DFT results

r2SCAN+rVV10 gives a-Al$_{24.8}$La$_{12.4}$Sc$_{2.8}$O$_{60}$ (remark: a learned potential made the glass) a vibrational entropy at 300 K of 2.13 k_B per atom and a zero-point energy of 76.8 meV/atom.
r2SCAN+rVV10 gives amorphous Si70B30 oxide (remark: a learned potential made the glass) a vibrational entropy at 300 K of 1.67 k_B per atom and a zero-point energy of 112 meV/atom.
r2SCAN+rVV10 gives a-Sn$_{24}$Si$_{9.3}$O$_{66.7}$ (remark: a learned potential made the glass) a vibrational entropy at 300 K of 2.21 k_B per atom and a zero-point energy of 78.5 meV/atom.
r2SCAN+rVV10 predicts that a-Si$_{17.7}$Ti$_{8.8}$La$_{5.7}$Sr$_{3.2}$O$_{64.7}$ (remark: a learned potential made the glass) has a vibrational entropy at 300 K of 2.12 k_B per atom and a zero-point energy of 85.4 meV/atom.
r2SCAN+rVV10 gives amorphous Hf82Ta18 oxide (remark: a learned potential made the glass) a vibrational entropy at 300 K of 2.44 k_B per atom and a zero-point energy of 68.6 meV/atom.
r2SCAN+rVV10 gives a-SiBN:H (36 at.% Si, 21 at.% B, 16 at.% N and 27 at.% H, 2.413 g/cc) (remark: a learned potential made the glass) a vibrational entropy at 300 K of 1.26 k_B per atom and a zero-point energy of 137 meV/atom.
r²SCAN predicts that FeCoTa metallic glass (atomic ratio Fe:Co:Ta = 55:34:11) (remark: a learned potential made the glass; some cells are partly ordered) has a vibrational entropy at 300 K of 3.68 k_B per atom and a zero-point energy of 35.4 meV/atom.
r2SCAN+rVV10 predicts that a-Al$_{33.1}$La$_{3.1}$Si$_{3.1}$O$_{60.6}$ (remark: a learned potential made the glass) has a vibrational entropy at 300 K of 1.70 k_B per atom and a zero-point energy of 89.5 meV/atom.
r2SCAN+rVV10 predicts that a-Zn$_{27.4}$Ga$_{11.3}$Mg$_{8.5}$O$_{52.8}$ (remark: a learned potential made the glass) has a vibrational entropy at 300 K of 2.56 k_B per atom and a zero-point energy of 63.5 meV/atom.
r²SCAN gives CoFeYB metallic glass (atomic ratio Co:Fe:Y:B = 74:11:10:5) (remark: a learned potential made the glass) a vibrational entropy at 300 K of 3.70 k_B per atom and a zero-point energy of 36.4 meV/atom.
r2SCAN+rVV10 gives a-La$_{36.2}$Si$_{4.9}$O$_{48.3}$N$_{10.6}$ (remark: a learned potential made the glass) a vibrational entropy at 300 K of 3.10 k_B per atom and a zero-point energy of 54.1 meV/atom.
r²SCAN gives CoFeB metallic glass (atomic ratio Co:Fe:B = 54:20:26) (remark: a learned potential made the glass) a vibrational entropy at 300 K of 2.81 k_B per atom and a zero-point energy of 53.1 meV/atom.
r2SCAN+rVV10 predicts that amorphous Ge24Se65Te11 (remark: a learned potential made the glass) has a vibrational entropy at 300 K of 5.02 k_B per atom and a zero-point energy of 26.9 meV/atom.
r2SCAN+rVV10 gives amorphous Si69Al31 oxide (remark: a learned potential made the glass; the cells have voids) a vibrational entropy at 300 K of 1.71 k_B per atom and a zero-point energy of 101 meV/atom.
r2SCAN+rVV10 predicts that a-SiN$_{0.562}$ (2.818 g/cc) (remark: a learned potential made the glass) has a vibrational entropy at 300 K of 1.65 k_B per atom and a zero-point energy of 90.7 meV/atom.
r2SCAN+rVV10 gives a-Hf$_{18.9}$La$_{13.5}$Zr$_{3.2}$O$_{64.4}$ (remark: a learned potential made the glass) a vibrational entropy at 300 K of 2.71 k_B per atom and a zero-point energy of 60.8 meV/atom.
r²SCAN predicts that WZnAl metallic glass (atomic ratio W:Zn:Al = 49:29:22) (remark: a learned potential made the glass; some cells are partly ordered) has a vibrational entropy at 300 K of 4.07 k_B per atom and a zero-point energy of 32.8 meV/atom.
r2SCAN+rVV10 predicts that a-Ta$_{25.3}$Ti$_{3.8}$O$_{70.9}$ (remark: a learned potential made the glass) has a vibrational entropy at 300 K of 2.39 k_B per atom and a zero-point energy of 72.2 meV/atom.
r2SCAN+rVV10 gives a-Al$_{21.9}$Lu$_{12.9}$Si$_{4.3}$O$_{60.9}$ (remark: a learned potential made the glass) a vibrational entropy at 300 K of 2.03 k_B per atom and a zero-point energy of 82.2 meV/atom.
r2SCAN+rVV10 predicts that a-Al$_{25}$P$_{10.7}$O$_{64.3}$ (remark: a learned potential made the glass) has a vibrational entropy at 300 K of 1.62 k_B per atom and a zero-point energy of 98.4 meV/atom.
r2SCAN+rVV10 predicts that a-B$_{19.7}$P$_{8.3}$Al$_{6.8}$Li$_3$O$_{62.1}$ (remark: a learned potential made the glass) has a vibrational entropy at 300 K of 1.66 k_B per atom and a zero-point energy of 115 meV/atom.
r2SCAN+rVV10 predicts that a-Si–O–Na (24.1 at.% Si, 57.4 at.% O and 18.5 at.% Na) (remark: a learned potential made the glass) has a vibrational entropy at 300 K of 2.18 k_B per atom and a zero-point energy of 87.6 meV/atom.
r2SCAN+rVV10 gives amorphous Si65B35 oxynitride with 65% N (remark: a learned potential made the glass) a vibrational entropy at 300 K of 1.25 k_B per atom and a zero-point energy of 119 meV/atom.
r2SCAN+rVV10 gives a-Al$_{27.5}$Hf$_{12.4}$O$_{48.1}$N$_{12}$ (remark: a learned potential made the glass) a vibrational entropy at 300 K of 1.86 k_B per atom and a zero-point energy of 83.3 meV/atom.